{"formula": "tetragonal Fe6CoRh2(109)", "sg": "I4/mmm", "xc": "DFT-r2SCAN", "work function [eV]": 4.8}
{"formula": "Li2IrSi3", "sg": "P63/mmc", "case": "(21-30) surface", "xc": "DFT-r2SCAN", "work function [eV]": 4.1}
{"formula": "MAX-phase Mo2GaC(10-10)", "case": "7.9 Å thick", "xc": "DFT-PBEsol", "work function [eV]": 4.3}
{"formula": "hexagonal ThS(20-21)", "sg": "P6_3/mmc", "xc": "DFT-r2SCAN", "work function [eV]": 3.0, "experiment": "ThS (Fm-3m): work function = 3.4 eV (Richardson constant 100 A/cm2K2)"}
{"formula": "YPt2B2C", "sg": "I4/mmm", "case": "(001) surface, ending in half a plane of Pt over B", "xc": "DFT-r2SCAN", "work function [eV]": 4.4}
{"formula": "hexagonal-diamond Ge(10-12)", "sg": "P6_3/mmc", "xc": "DFT-r2SCAN", "work function [eV]": 4.8, "experiment": "Ge (diamond, Fd-3m): work function = 5 eV"}
{"formula": "ThZr2Co9", "sg": "R-3m", "case": "(01-18) surface", "xc": "DFT-r2SCAN", "work function [eV]": 4.0}
{"formula": "trigonal CoNi3Cu2(11-20)", "sg": "P3m1", "case": "7.4 Å thick", "xc": "r2SCAN+rVV10", "work function [eV]": 4.4}
{"formula": "WAlB MAB phase(010)", "xc": "DFT-r2SCAN", "work function [eV]": 3.4}
{"formula": "MgAg2Zn", "sg": "Fm-3m", "case": "(111) surface, ending in Ag over Zn", "xc": "DFT-r2SCAN", "work function [eV]": 4.0}
{"formula": "Sr2RhZn", "sg": "R3m", "case": "(11-20) surface, 4.3 Å film", "xc": "DFT-HSE06", "remark": "doubtful", "work function [eV]": 2.7}
{"formula": "orthorhombic Zr3InC(010)", "sg": "Cmcm", "case": "terminated by a half layer of In, with 2 Zr beneath", "xc": "DFT-r2SCAN", "work function [eV]": 4.0}
{"formula": "cubic La2CoGa6(111)", "sg": "Fm-3m", "case": "terminated by 3 Ga, with La beneath", "xc": "DFT-r2SCAN", "work function [eV]": 3.7}
{"formula": "hexagonal SmRu2(0001)", "sg": "P6_3/mmc", "case": "Sm-terminated, with 3 Ru beneath", "xc": "DFT-r2SCAN", "work function [eV]": 2.0}
{"formula": "orthorhombic NbNiP2(001)", "sg": "Pnma", "case": "P-terminated, with Ni beneath", "xc": "DFT-r2SCAN", "work function [eV]": 5.2}
{"formula": "PdPtAgZn", "sg": "P4mm", "case": "(001) surface, ending in Ag over Pd", "xc": "DFT-r2SCAN", "work function [eV]": 4.2}
{"formula": "ScCuB", "sg": "Cmcm", "case": "(100) surface, 5.1 Å film", "xc": "DFT-HSE06", "work function [eV]": 4.1}
{"formula": "tetragonal Nb5MoSn2(101)", "sg": "P-4m2", "case": "terminated by 2 Nb, with 2 Nb and NbMo beneath", "xc": "DFT-r2SCAN", "work function [eV]": 3.7}
{"formula": "hexagonal TbNi2Ir3(11-22)", "sg": "P6/mmm", "case": "spin polarization neglected", "xc": "DFT-r2SCAN", "work function [eV]": 4.5}
{"formula": "tetragonal MnFeAl(110)", "sg": "I4mm", "case": "9.4 Å thick", "xc": "DFT-HSE06", "remark": "doubtful", "work function [eV]": 4.4}
{"formula": "Y5AlTe4", "sg": "I4/m", "case": "(100) surface, ending in Te over Y", "xc": "r2SCAN+rVV10", "work function [eV]": 3.0}
{"formula": "Ti3Sn", "sg": "Fm-3m", "case": "(110) surface", "xc": "DFT-r2SCAN", "work function [eV]": 4.1}
{"formula": "orthorhombic Rb6Au2Se(110)", "sg": "Immm", "xc": "r2SCAN+rVV10", "work function [eV]": 1.9}
{"formula": "Pt2B", "sg": "Pnnm", "case": "(101) surface", "xc": "DFT-r2SCAN", "work function [eV]": 5.5}